PET-OMat-S (machine-learned potential) gives Ga5PtSc3 (P-62m, no. 189) a VRH shear modulus G of 59.30 GPa, a Hill-averaged Young's modulus of 147.2 GPa, a C11 of 161.7 GPa, a C12 of 54.51 GPa, a C13 of 66.22 GPa and a C33 of 156.3 GPa.
r²SCAN predicts that CaCO3 (P321) (remark: signs depend on the cell's orientation) has a nonlinear optical coefficient d11 of 0.94 pm/V.
HSE gives Ga3NPSb (P3m1) (remark: doubtful: it includes the strain energy of another functional's geometry) a formation enthalpy of -0.02 eV per atom.
r2SCAN + spin-orbit coupling gives p-type transport in Na2S·5H2O (Cmcm, no. 63) (remark: The holes are so heavy that they may hop rather than move in bands, which the calculation assumes) a Seebeck coefficient (1e+18 cm⁻³ doping, 300 K) of 773 μV K⁻¹, a Seebeck coefficient (1e+19 cm⁻³ doping, 300 K) of 575 μV K⁻¹, a Seebeck coefficient (1e+20 cm⁻³ doping, 300 K) of 377 μV K⁻¹ and a Seebeck coefficient (1e+21 cm⁻³ doping, 300 K) of 183 μV K⁻¹.